alpha-AlO(OH) by r2SCAN -> average Bader volume per Al atom 3.2 Å^3, average Bader volume per O atom 12.5 Å^3, average Bader volume per H atom 1.3 Å^3
V₄WRu (Cmmm) by r2SCAN -> average Bader volume per V atom 11.1 Å^3, average Bader volume per W atom 18.5 Å^3, average Bader volume per Ru atom 18.7 Å^3
Rh3Zn2Si2 (R-3m) by r2SCAN -> average Bader volume per Rh atom 16.6 Å^3, average Bader volume per Zn atom 13.2 Å^3, average Bader volume per Si atom 11.1 Å^3
Nb₆VNi (I4/mmm) by r2SCAN -> average Bader volume per Nb atom 17.2 Å^3, average Bader volume per V atom 13.5 Å^3, average Bader volume per Ni atom 16.2 Å^3
Ca₈AuSn₂ (C2/m) by r2SCAN -> average Bader volume per Ca atom 19.3 Å^3, average Bader volume per Au atom 70.4 Å^3, average Bader volume per Sn atom 63.9 Å^3
V₅Mo₄Al (P4/mmm) by r2SCAN -> average Bader volume per V atom 11.3 Å^3, average Bader volume per Mo atom 18.1 Å^3, average Bader volume per Al atom 14.5 Å^3
AgS2 (C2/m) by r2SCAN+rVV10 -> average Bader volume per Ag atom 16.7 Å^3, average Bader volume per S atom 23.0 Å^3
BaY2Cl8 (C2/c) by r2SCAN+rVV10 -> average Bader volume per Ba atom 26.1 Å^3, average Bader volume per Y atom 14.0 Å^3, average Bader volume per Cl atom 29.9 Å^3
BaSr₂Ga₂ (P4/mbm) by r2SCAN -> average Bader volume per Ba atom 43.0 Å^3, average Bader volume per Sr atom 24.8 Å^3, average Bader volume per Ga atom 43.7 Å^3
BaAgAu₂In (I-4m2) by r2SCAN -> average Bader volume per Ba atom 26.4 Å^3, average Bader volume per Ag atom 22.0 Å^3, average Bader volume per Au atom 27.6 Å^3, average Bader volume per In atom 22.3 Å^3
Sc₈CTe₄Se₃ (R-3m) by r2SCAN -> average Bader volume per Sc atom 11.7 Å^3, average Bader volume per C atom 21.3 Å^3, average Bader volume per Te atom 36.5 Å^3, average Bader volume per Se atom 29.4 Å^3
Sr₈Co₃N₈ (C2/m) by r2SCAN -> average Bader volume per Sr atom 18.9 Å^3, average Bader volume per Co atom 18.8 Å^3, average Bader volume per N atom 18.7 Å^3
fluorpyromorphite (Pb₅(PO₄)₃F) by r2SCAN -> average Bader volume per Pb atom 21.2 Å^3, average Bader volume per P atom 2.9 Å^3, average Bader volume per O atom 15.2 Å^3, average Bader volume per F atom 17.7 Å^3
rhombohedral SnTe by r2SCAN+rVV10 -> average Bader volume per Sn atom 26.1 Å^3, average Bader volume per Te atom 37.8 Å^3
Co2Al9 (P21/c) by r2SCAN -> average Bader volume per Co atom 32.6 Å^3, average Bader volume per Al atom 10.7 Å^3
Ruddlesden–Popper Ca₃Mn₂O₇ (Cmc2₁) by r2SCAN+U -> average Bader volume per Ca atom 11.3 Å^3, average Bader volume per Mn atom 6.5 Å^3, average Bader volume per O atom 12.3 Å^3